DFT results

## AgNbS3 (Cmcm, orthorhombic)
r2SCAN+SOC results
remark: The undoped crystal's own electrons and holes change the coefficient by 10 μV/K or more up to 10¹⁹ per cm³ at 300 K, up to 10²⁰ at 600 K and up to 10²⁰ at 900 K, and the second set's often at heavier doping and lower temperature too. Those values hang on the overlap, and on giving electrons and holes the same relaxation time. r2SCAN can close a real gap. HSE06 gives these bands a gap of 0.29 eV
intrinsic carrier conc. (T = 300 K): 2.8e+19 per cm³
intrinsic carrier conc. (T = 600 K): 5.1e+19 per cm³
intrinsic carrier conc. (T = 900 K): 8.5e+19 per cm³

## Ba2Sn6Bi (P-3m1, trigonal)
r2SCAN meta-GGA results
ρ × λ (worst axis): 33.8 ×10⁻¹⁶ Ω m²

## Ga8SbAs7 (F-43m), at 300 K
r2SCAN meta-GGA results
frequency at which the normalised accumulated lattice thermal conductivity reaches 50%: 51 cm⁻¹
frequency at which the normalised accumulated lattice thermal conductivity reaches 90%: 113 cm⁻¹

## SrIrAl9 (P63/mmc, hexagonal)
r2SCAN meta-GGA results
remark: metallic, and in good metals electrons carry most of the heat
B/G: 2.37
longitudinal acoustic velocity: 5.47 km/s
shear wave velocity: 2.84 km/s
Debye velocity: 3.18 km/s
θ_Debye: 357 K
lower limit of lattice thermal conductivity: 0.88 W/m-K

## Zr2Ti2GaC3 (P63/mmc)
r2SCAN meta-GGA results
principal component of the electric field gradient at the zirconium site: -0.30 ×10²¹ V/m²
zirconium electric field gradient (EFG) asymmetry parameter: 0.00
Zr quadrupolar coupling magnitude: 1.28 MHz
highest NQR transition frequency for Zr: 0.385 MHz
principal component of the electric field gradient at the titanium site: 1.83 ×10²¹ V/m²
titanium electric field gradient (EFG) asymmetry parameter: 0.00

## La2RuGa6 (Fm-3m)
r2SCAN meta-GGA results
shear elastic modulus: 37.3 GPa
Young's modulus E: 98.6 GPa
Poisson's ratio ν: 0.32
density: 7.37 g/cc
hydrostatic bulk modulus: 93.4 GPa
universal elastic anisotropy index: 2.3

## Ag2CdGeTeSe3 (Cm, monoclinic), Er-for-Cd substitution (ErCd)
r2SCAN+rVV10 with HSE06 band edges results
remark: 4f levels left out
(0/+) charge transition level above the VBM: 0.69 eV
(0/+) charge transition level below the CBM: 0.01 eV

## BaUNpS6 (P-31c, trigonal)
r2SCAN+rVV10 results
S quadrupolar coupling magnitude: 1.58 MHz
highest NQR transition frequency for S: 0.888 MHz